compound	space group	functional	result
Ga5PdY3	#189	r2SCAN	Y 4d projected DOS at the Fermi level (states/eV per Y atom) 0.48; Pd 4d projected DOS at the Fermi level (states/eV per Pd atom) 0.084; Ga 4s projected DOS at the Fermi level (states/eV per Ga atom) 0.013; Ga 4p projected DOS at the Fermi level (states/eV per Ga atom) 0.13
AlLa2Pt	#38	r2SCAN	La 5d projected DOS at the Fermi level (states/eV per La atom) 1.15; La 4f projected DOS at the Fermi level (states/eV per La atom) 0.12; Pt 5d projected DOS at the Fermi level (states/eV per Pt atom) 0.23; Al 3p projected DOS at the Fermi level (states/eV per Al atom) 0.86
NiCoPdS4	Imma	r2SCAN	Ni 3d projected DOS at the Fermi level (states/eV per Ni atom) 0.22; Co 3d projected DOS at the Fermi level (states/eV per Co atom) 0.41; Pd 4d projected DOS at the Fermi level (states/eV per Pd atom) 0.52; S 3p projected DOS at the Fermi level (states/eV per S atom) 0.32
S3SnTi	#11	r²SCAN+rVV10	Ti 3d projected DOS at the Fermi level (states/eV per Ti atom) 0.67; Sn 5s projected DOS at the Fermi level (states/eV per Sn atom) 0.030; Sn 5p projected DOS at the Fermi level (states/eV per Sn atom) 0.029; S 3p projected DOS at the Fermi level (states/eV per S atom) 0.056
InNTi2	#166	r2SCAN	Ti 3d projected DOS at the Fermi level (states/eV per Ti atom) 1.04; In 5s projected DOS at the Fermi level (states/eV per In atom) 0.018; In 5p projected DOS at the Fermi level (states/eV per In atom) 0.13; N 2p projected DOS at the Fermi level (states/eV per N atom) 0.038
Ca4Pd2Ag	Cm	r2SCAN	Ca 3d projected DOS at the Fermi level (states/eV per Ca atom) 0.30; Pd 4d projected DOS at the Fermi level (states/eV per Pd atom) 0.059; Ag 4d projected DOS at the Fermi level (states/eV per Ag atom) 0.017
Cs2Se2Cl	C2/m	r²SCAN+rVV10	Se 4p projected DOS at the Fermi level (states/eV per Se atom) 0.040; Cl 3p projected DOS at the Fermi level (states/eV per Cl atom) 0.00
GeSiY	#63	r2SCAN	Y 4d projected DOS at the Fermi level (states/eV per Y atom) 0.53; Ge 4s projected DOS at the Fermi level (states/eV per Ge atom) 0.033; Ge 4p projected DOS at the Fermi level (states/eV per Ge atom) 0.43; Si 3p projected DOS at the Fermi level (states/eV per Si atom) 0.21
Zr2Ta3Ru	P63/mmc	r2SCAN	Zr 4d projected DOS at the Fermi level (states/eV per Zr atom) 0.37; Ta 5d projected DOS at the Fermi level (states/eV per Ta atom) 0.53; Ru 4d projected DOS at the Fermi level (states/eV per Ru atom) 0.18
La6NbO12	R-3	r2SCAN	La 5d projected DOS at the Fermi level (states/eV per La atom) 0.038; La 4f projected DOS at the Fermi level (states/eV per La atom) 0.083; Nb 4d projected DOS at the Fermi level (states/eV per Nb atom) 0.010; O 2p projected DOS at the Fermi level (states/eV per O atom) 0.72
Ge3Pr2Zn6	#189	r2SCAN	Pr 5d projected DOS at the Fermi level (states/eV per Pr atom) 0.28; Zn 3d projected DOS at the Fermi level (states/eV per Zn atom) 0.003; Ge 4s projected DOS at the Fermi level (states/eV per Ge atom) 0.010; Ge 4p projected DOS at the Fermi level (states/eV per Ge atom) 0.060
CaLaGa2	Amm2	r2SCAN	Ca 3d projected DOS at the Fermi level (states/eV per Ca atom) 0.44; La 5d projected DOS at the Fermi level (states/eV per La atom) 0.85; La 4f projected DOS at the Fermi level (states/eV per La atom) 0.075; Ga 4s projected DOS at the Fermi level (states/eV per Ga atom) 0.024; Ga 4p projected DOS at the Fermi level (states/eV per Ga atom) 0.60
Ba2Ga4Pt3Zn	#115	r2SCAN	Ba 5d projected DOS at the Fermi level (states/eV per Ba atom) 0.54; Pt 5d projected DOS at the Fermi level (states/eV per Pt atom) 0.27; Zn 3d projected DOS at the Fermi level (states/eV per Zn atom) 0.014; Ga 4s projected DOS at the Fermi level (states/eV per Ga atom) 0.059; Ga 4p projected DOS at the Fermi level (states/eV per Ga atom) 0.62
AgAl2Cu2Zn2	#12	r2SCAN	Cu 3d projected DOS at the Fermi level (states/eV per Cu atom) 0.083; Ag 4d projected DOS at the Fermi level (states/eV per Ag atom) 0.085; Zn 3d projected DOS at the Fermi level (states/eV per Zn atom) 0.010; Al 3p projected DOS at the Fermi level (states/eV per Al atom) 0.34
Ag5Al2Ba	#71	r2SCAN	Ba 5d projected DOS at the Fermi level (states/eV per Ba atom) 0.71; Ag 4d projected DOS at the Fermi level (states/eV per Ag atom) 0.055; Al 3p projected DOS at the Fermi level (states/eV per Al atom) 0.72
InYb2	#62	r2SCAN	Yb 5d projected DOS at the Fermi level (states/eV per Yb atom) 0.63; Yb 4f projected DOS at the Fermi level (states/eV per Yb atom) 1.09; In 5s projected DOS at the Fermi level (states/eV per In atom) 0.015; In 5p projected DOS at the Fermi level (states/eV per In atom) 0.88
NiAuSb2	P-3m1	r2SCAN	Ni 3d projected DOS at the Fermi level (states/eV per Ni atom) 0.42; Au 5d projected DOS at the Fermi level (states/eV per Au atom) 0.12; Sb 5s projected DOS at the Fermi level (states/eV per Sb atom) 0.071; Sb 5p projected DOS at the Fermi level (states/eV per Sb atom) 0.38
δ-Al3Pd2	-	r2SCAN	Pd 4d projected DOS at the Fermi level (states/eV per Pd atom) 0.13; Al 3p projected DOS at the Fermi level (states/eV per Al atom) 0.22
Ca3Cu4Si2	C2/m	r2SCAN	Ca 3d projected DOS at the Fermi level (states/eV per Ca atom) 0.29; Cu 3d projected DOS at the Fermi level (states/eV per Cu atom) 0.093; Si 3p projected DOS at the Fermi level (states/eV per Si atom) 0.47
Cu2Hf3Ir	#164	r2SCAN	Hf 5d projected DOS at the Fermi level (states/eV per Hf atom) 1.02; Ir 5d projected DOS at the Fermi level (states/eV per Ir atom) 0.13; Cu 3d projected DOS at the Fermi level (states/eV per Cu atom) 0.20
In3Zn2	#194	r2SCAN	Zn 3d projected DOS at the Fermi level (states/eV per Zn atom) 0.010; In 5s projected DOS at the Fermi level (states/eV per In atom) 0.10; In 5p projected DOS at the Fermi level (states/eV per In atom) 0.34
Ge4Rh5Sr2	#69	r2SCAN	Sr 4d projected DOS at the Fermi level (states/eV per Sr atom) 0.31; Rh 4d projected DOS at the Fermi level (states/eV per Rh atom) 0.50; Ge 4s projected DOS at the Fermi level (states/eV per Ge atom) 0.060; Ge 4p projected DOS at the Fermi level (states/eV per Ge atom) 0.39
La3MgNi8	#160	r2SCAN	La 5d projected DOS at the Fermi level (states/eV per La atom) 0.29; La 4f projected DOS at the Fermi level (states/eV per La atom) 0.040; Ni 3d projected DOS at the Fermi level (states/eV per Ni atom) 0.45
Al4CrHf	#51	r2SCAN	Hf 5d projected DOS at the Fermi level (states/eV per Hf atom) 0.45; Cr 3d projected DOS at the Fermi level (states/eV per Cr atom) 0.92; Al 3p projected DOS at the Fermi level (states/eV per Al atom) 0.17